Simulation summary

Crystal; Symmetry; Case; Theory; Remark; Result
W3CrSi2C6; P3m1; -; DFT (r2SCAN); -; "average DOS within approximately ±0.4 eV of the Fermi level 0.387 states/eV per atom; degree of spin polarisation around E_F 18.95 %; largest atomic spin magnetic moment 2.099 Bohr magnetons"
Ra2CaPtO6; Fm-3m; N substituting for O, 1 in 24; mBEEF; -; average DOS within approximately ±0.4 eV of the Fermi level 0.648 states/eV per atom
niobium(IV) selenide; P63mc; -; HSE06+D3(BJ); -; average DOS within approximately ±0.4 eV of the Fermi level 0.609 states/eV per atom
Ag4CuIn; P4/mmm; -; DFT (PBEsol); doubtful; average DOS within approximately ±0.4 eV of the Fermi level 0.305 states/eV per atom